Computed values

CsSbO2 [C2/c]
functional: r²SCAN
unit cell volume: 385.8 Å³
number of atoms in the cell: 16

hcp Ag [P63/mmc]
functional: PBE+D4
unit cell volume (2 atoms): 34.09 Å³

tetragonal NbPd$_4$Au$_3$ [I4/mmm, no. 139]
functional: PBEsol
unit cell volume: 251.3 Å³
number of atoms in the cell: 16
volume per atom: 15.70 Å³

Bi3RuTi2O9 [C2/m]
functional: r²SCAN
unit cell volume: 383.6 Å³
number of formula units Z: 2
volume per atom: 12.79 Å³